Simulation summary

Within r2SCAN, NbV2 in Fd-3m is found to have an electronic DOS at the Fermi energy of 1.80 per eV per atom. B3 magnesium telluride was studied in strained cells' stresses (r2SCAN+rVV10), where its longitudinal elastic modulus (AMSET input) equals 56 GPa. A Ni-for-Lu substitution (NiLu) in LuBiO3 in Pnma (under the most favorable growth conditions for the defect) was studied in r2SCAN with HSE06 band edges, where its defect formation energy of the -3 charge state for E_F at the valence band edge equals 7.88 eV. Within r2SCAN+U+rVV10, CsTl2CuCl5 in I422 is found to have a net magnetization of 0.00 μB/atom. Zn2GeTe4 in I-42m was studied in HSEsol, where its theoretical lowest direct band-gap energy E_dir equals 1.732 eV. WCoNiRu in Pmmm was studied in r2SCAN, where its average net Bader charge per W atom equals 0.79 e, its average net Bader charge per Co atom equals -0.03 e, its average net Bader charge per Ni atom equals -0.28 e and its average net Bader charge per Ru atom equals -0.49 e. α-titanium nitride bromide (absolute temperature 600 K) was studied in r2SCAN+rVV10, where its median group velocity v_g of the heat carriers in the most thermally resistive direction equals 1.7 km/s and its median relaxation time of heat-carrying phonons along the lowest-κ direction equals 27 ps. Within r2SCAN, Sr3UO6 in P21/c is found to have a dimensionless Fröhlich hole–phonon coupling constant of 5.22, a hole polaron binding energy of 279 meV and an average longitudinal optical (LO) phonon energy of 50 meV. Within HSE06, Ru6Zn4SiGe in C2/m is found to have a D(E) averaged from about 0.4 eV below to about 0.4 eV above E_F of 0.714 states/eV per atom, a VRH shear modulus G of 94.52 GPa, a Young's modulus (Voigt–Reuss–Hill average) of 247.0 GPa, a highest zone-center phonon frequency of the computed cell of 379.4 1/cm, a Ru3Zn2Si–Ru3Zn2Ge mixing energy (Cmmm endmembers as reference) of 1.851 meV atom⁻¹ and a VRH Poisson's ratio of 0.307. Ba2Pu2O7 in Imma was studied in r2SCAN, where its E_above_hull equals 8 meV atom⁻¹, its cohesive energy E_c equals 5.95 eV per atom, its D_calc equals 7.80 g/cm3 and its formation energy per atom including spin-orbit coupling equals -3.242 eV per atom. Within r2SCAN+U, NaSn2MoF8 in P-1 is found to have an unsigned on-site spin magnetic moment (Mo, w/ SOC) of 1.74 μ_B and a total spin magnetization with SOC of 3.00 μB per formula unit. Ru2AlCu in R-3m was studied in PET-OMat-S (machine-learned potential), where its bulk modulus equals 195 GPa. ZnTiN2 (zinc titanium nitride) in P-4m2 was studied in HSE06, where its theoretical band gap E_g equals 2.68 eV. Within r2SCAN, CrHfN2 in I4_1/amd is found to have an imaginary dielectric function ε_2 (interband only) at 3 eV of 4.4 and an imaginary dielectric function ε_2 (interband only) at 5 eV of 7.4. Within BEEF-vdW, Au2AgAl in R-3m is found to have a D(E) averaged from about 0.2 eV below to about 0.2 eV above E_F of 0.252 states/eV per atom and a Fermi-surface average of v_F of 8.867 10⁵ m/s. Within r2SCAN+rVV10, PbPdCl4 in I-4m2 is found to have an in-plane (ab) hole effective mass of 1.4 m_0 and a m_h* (∥ c) of 0.79 m_0.